Simulation summary

| Compound | Symmetry | Theory | Result |
|---|---|---|---|
| CrMnAs | #129 | DFT (r2SCAN) | mean Bader charge on chromium atoms 0.57 e; mean Bader charge on manganese atoms 0.81 e; mean Bader charge on arsenic atoms -1.38 e |
| SrMo2O5(SeO3)2 | #2 | r2SCAN+rVV10 | mean Bader charge on strontium atoms 1.71 e; mean Bader charge on molybdenum atoms 2.80 e; mean Bader charge on selenium atoms 2.12 e; mean Bader charge on oxygen atoms -1.05 e |
| C8H6Br2O | #19 | r2SCAN+rVV10 | mean Bader charge on carbon atoms 0.10 e; mean Bader charge on hydrogen atoms 0.11 e; mean Bader charge on oxygen atoms -1.20 e; mean Bader charge on bromine atoms -0.10 e |
| La7Pt2Zn | #127 | DFT (r2SCAN) | mean Bader charge on lanthanum atoms 0.79 e; mean Bader charge on platinum atoms -2.02 e; mean Bader charge on zinc atoms -1.52 e |
| La2MgTiO6 | R-3 | DFT (r2SCAN) | mean Bader charge on lanthanum atoms 2.14 e; mean Bader charge on magnesium atoms 1.75 e; mean Bader charge on titanium atoms 2.32 e; mean Bader charge on oxygen atoms -1.39 e |
| SeS (selenium monosulfide) | #5 | r2SCAN+rVV10 | mean Bader charge on selenium atoms 0.15 e; mean Bader charge on sulfur atoms -0.15 e |
| Ba2Zn3Ga5 | #115 | DFT (r2SCAN) | mean Bader charge on barium atoms 1.20 e; mean Bader charge on zinc atoms -0.27 e; mean Bader charge on gallium atoms -0.32 e |
| DyFe6Ga6 | #71 | DFT (r2SCAN) | mean Bader charge on dysprosium atoms 1.50 e; mean Bader charge on iron atoms -0.09 e; mean Bader charge on gallium atoms -0.16 e |
| MgGeBr4 | C2/m | r2SCAN+rVV10 | mean Bader charge on magnesium atoms 1.71 e; mean Bader charge on germanium atoms 1.00 e; mean Bader charge on bromine atoms -0.68 e |
| SrCa2Au3 | Cmmm | DFT (r2SCAN) | mean Bader charge on strontium atoms 1.34 e; mean Bader charge on calcium atoms 1.39 e; mean Bader charge on gold atoms -1.38 e |
| Pd13Ge2 | #2 | DFT (r2SCAN) | mean Bader charge on palladium atoms -0.10 e; mean Bader charge on germanium atoms 0.64 e |
| La2YSe4 | #63 | r2SCAN+rVV10 | mean Bader charge on lanthanum atoms 1.72 e; mean Bader charge on yttrium atoms 1.94 e; mean Bader charge on selenium atoms -1.34 e |